First-principles data

HSE06+D3 gives zinc-blende InP (F-43m) a computed lowest direct bandgap of 1.59 eV, a computed E_g (with SOC) of 1.56 eV, a ρ of 4.89 g/cc and an energy relative to the most stable decomposition products of -197 meV/atom. Experiment gives it a band gap of 1.34 eV (zincblende, 300 K), a band gap of 1.35 eV (sphalerite, at Γ) and a density of 4787 kg/m³ (cubic -43m).
HSE06 gives Cs2K3IrO6 (C2/m) a computed lowest direct bandgap of 1.34 eV.
HSE06 gives RbCdMnCl5 (C2/c) a computed lowest direct bandgap of 4.52 eV.
HSE06 gives Lu3AlO6 (Cmc2_1) a computed lowest direct bandgap of 5.89 eV and a computed E_g (with SOC) of 5.71 eV.